Computed values

According to MS-PBEl, Ag2GeSiSr (space group I4mm) has a density of states within about 0.2 eV of the Fermi level of 0.287 states/eV per atom. At the r2SCAN+U shifted to the HSE06 gap level, CrO5V2 (space group Cc) shows a refractive index at long wavelengths of 2.59, an electronic permittivity of 6.68, a refractive index at 589 nm of 3.51, a birefringence at long wavelengths of 0.392, a birefringence at 589 nm of 1.258 and an onset of direct absorption at 1 per μm of 1.83 eV.